{"compound": "calcium vanadium oxide (CaVO3)", "space_group": "C2/c", "method": "r2SCAN+U", "net magnetic moment [μB per formula unit]": 0.00}
{"compound": "cobalt chromium rhodium selenide (CoCrRhSe4)", "space_group": "Cm", "method": "DFT (r2SCAN)", "remark": "another spin order may be lower", "net magnetic moment [μB per formula unit]": 4.05}
{"compound": "intermetallic Ni4Ga3Al", "space_group": "Im-3m", "method": "DFT (PBEsol)", "net magnetic moment [μB per formula unit]": 0.00}
{"compound": "intermetallic Ni7Cu2", "space_group": "P-62m", "method": "hybrid DFT (HSE06)", "remark": "another spin order may be lower", "net magnetic moment [μB per formula unit]": 5.73}
{"compound": "intermetallic Th2Fe17", "space_group": "R-3m", "method": "DFT (r2SCAN)", "net magnetic moment [μB per formula unit]": 42.40}
{"compound": "fergusonite yttrium tantalate", "space_group": "C2/c", "method": "hybrid DFT (HSE06)", "net magnetic moment [μB per formula unit]": 0.00}
{"compound": "LiInTeI2", "space_group": "Pmmn", "method": "r2SCAN+rVV10", "net magnetic moment [μB per formula unit]": 0.00}
{"compound": "copper molybdenum oxide (Cu2MoO4)", "space_group": "R-3", "method": "r2SCAN+U+rVV10", "net magnetic moment [μB per formula unit]": 0.00}
{"compound": "rubidium indium oxide (RbInO2)", "space_group": "R-3m", "method": "DFT (r2SCAN)", "net magnetic moment [μB per formula unit]": 0.00}
{"compound": "AuCuV2Te4", "space_group": "P-6m2", "method": "DFT (PBE)", "remark": "another spin order may be lower", "net magnetic moment [μB per formula unit]": 4.13}
{"compound": "intermetallic Co2Pt2Ni5", "space_group": "C2/m", "method": "DFT-LDA", "net magnetic moment [μB per formula unit]": 7.45}
{"compound": "intermetallic Cs2CdSn", "space_group": "Cmcm", "method": "r2SCAN+rVV10", "net magnetic moment [μB per formula unit]": 0.00}
{"compound": "NbIBr2Cl", "space_group": "Immm", "method": "r2SCAN+rVV10", "net magnetic moment [μB per formula unit]": 0.00}
{"compound": "Lu3Mg2GaGe2O12", "space_group": "P1", "method": "DFT (r2SCAN)", "net magnetic moment [μB per formula unit]": 0.00}
{"compound": "uranium zirconium tantalum carbide (UZr2TaC4)", "space_group": "R3m", "method": "DFT (r2SCAN)", "net magnetic moment [μB per formula unit]": 1.48}
{"compound": "LaYMo2N6", "space_group": "Pc", "method": "DFT (r2SCAN)", "net magnetic moment [μB per formula unit]": 0.00}
{"compound": "magnesium indium nitride (Mg3InN)", "space_group": "Pm-3m", "method": "DFT (r2SCAN)", "net magnetic moment [μB per formula unit]": 0.00}
{"compound": "V3Cr3C", "space_group": "Fd-3m", "method": "DFT (r2SCAN)", "net magnetic moment [μB per formula unit]": 0.00}
{"compound": "intermetallic CoNi3Mn2", "space_group": "P3m1", "method": "DFT (PBEsol)", "remark": "another spin order may be lower", "net magnetic moment [μB per formula unit]": 3.19}
{"compound": "mercury uranium oxide (HgUO4)", "space_group": "R-3m", "method": "r2SCAN+D4", "net magnetic moment [μB per formula unit]": 0.00}
{"compound": "Ba2Y2Bi2S", "space_group": "I4/mmm", "method": "r2SCAN+rVV10", "net magnetic moment [μB per formula unit]": 0.00}
{"compound": "In2AlAsSe3", "space_group": "Cm", "method": "r2SCAN+rVV10", "net magnetic moment [μB per formula unit]": 0.00}
{"compound": "Lu4Ag3F15", "space_group": "P-6", "method": "hybrid DFT (HSE06)", "net magnetic moment [μB per formula unit]": 0.00}
{"compound": "CsCl-type LuPd", "method": "HSE06+D3", "net magnetic moment [μB per formula unit]": 0.00}
{"compound": "Cu2B2SeS3", "space_group": "C2", "method": "DFT (r2SCAN)", "net magnetic moment [μB per formula unit]": 0.00}
{"compound": "zirconium vanadium lead oxide (ZrV6Pb2O18)", "space_group": "P1", "method": "PBE+U", "net magnetic moment [μB per formula unit]": 0.00}
{"compound": "intermetallic Fe10SnPb", "space_group": "C2/m", "method": "SOGGA", "remark": "another spin order may be lower", "net magnetic moment [μB per formula unit]": 21.80}
{"compound": "lutetium beryllium oxide (Lu2BeO4)", "space_group": "Fddd", "method": "DFT (r2SCAN)", "net magnetic moment [μB per formula unit]": 0.00}
{"compound": "intermetallic LuFe4Zn8", "space_group": "Fmm2", "method": "DFT (PBE)", "net magnetic moment [μB per formula unit]": 0.00}
{"compound": "Ni2Ir", "space_group": "Immm", "method": "DFT (r2SCAN)", "net magnetic moment [μB per formula unit]": 2.45}
{"compound": "cesium neptunium silver sulfide (CsNpAgS3)", "space_group": "Cmcm", "method": "DFT (PBEsol)", "net magnetic moment [μB per formula unit]": 3.0}
{"compound": "AgTaOCl4", "space_group": "C2", "method": "r2SCAN+rVV10", "net magnetic moment [μB per formula unit]": 0.00}